Computed values

| Formula | Space group | Functional | Remark | Result |
|---|---|---|---|---|
| YSi2N3 | P6322 | r2SCAN meta-GGA | - | volume of the conventional unit cell 152.3 Å³; number of atoms in the cell 12 |
| BaSi2 | I41/amd | DFT (PBE) | - | volume of the conventional unit cell (Z = 4) 311.1 Å³ |
| AcIr2 | Fd-3m, cubic | r2SCAN meta-GGA | - | volume of the conventional unit cell 481.4 Å³; number of formula units Z 8; volume per atom 20.06 Å³ |
| cubic SZO | - | r2SCAN+rVV10 | - | volume of the conventional unit cell 70.80 Å³; number of atoms in the cell 5 |
| Ag2SiTe3 | P2_1/c, monoclinic | PET-OMAD-S (machine-learned potential) | - | volume of the conventional unit cell (Z = 4) 665.2 Å³ |
| Rb2LiGaF6 | R-3m, rhombohedral | r2SCAN meta-GGA | - | volume of the conventional unit cell (hexagonal axes) 838.2 Å³; number of formula units Z 6; volume per atom 13.97 Å³ |
| TiMnTe8 | P422, tetragonal | MACE-MPA-0 (machine-learned potential) | doubtful: it relaxed to a cell whose proportions differ from the given one's by over 8% | volume of the conventional unit cell (10 atoms) 296.5 Å³ |
| quartz (silica) | P3_121, trigonal | PET-MAD-S 1.6 (machine-learned potential) | - | volume of the conventional unit cell (9 atoms) 113.8 Å³ |